r2SCAN+rVV10 run on CsCuCrTeSe2 (P21/m) finished: states at the Fermi level per eV per atom of its element (Cu 3d) = 0.27, states at the Fermi level per eV per atom of its element (Cr 3d) = 0.20, states at the Fermi level per eV per atom of its element (Te 5s) = 0.009, states at the Fermi level per eV per atom of its element (Te 5p) = 0.60, states at the Fermi level per eV per atom of its element (Se 4p) = 0.22
r2SCAN meta-GGA run on NiZr6Cl15 (Im-3m) finished: states at the Fermi level per eV per atom of its element (Ni 3d) = 1.44, states at the Fermi level per eV per atom of its element (Zr 4d) = 1.13, states at the Fermi level per eV per atom of its element (Cl 3p) = 0.055
r2SCAN meta-GGA run on Sr2AgZnN (P21/m) finished: states at the Fermi level per eV per atom of its element (Sr 4d) = 0.40, states at the Fermi level per eV per atom of its element (Ag 4d) = 0.025, states at the Fermi level per eV per atom of its element (Zn 3d) = 0.013, states at the Fermi level per eV per atom of its element (N 2p) = 0.21
r2SCAN meta-GGA run on SrIr4SnP2 (P4/mmm) finished: states at the Fermi level per eV per atom of its element (Sr 4d) = 0.13, states at the Fermi level per eV per atom of its element (Ir 5d) = 0.30, states at the Fermi level per eV per atom of its element (Sn 5s) = 0.073, states at the Fermi level per eV per atom of its element (Sn 5p) = 0.092, states at the Fermi level per eV per atom of its element (P 3p) = 0.34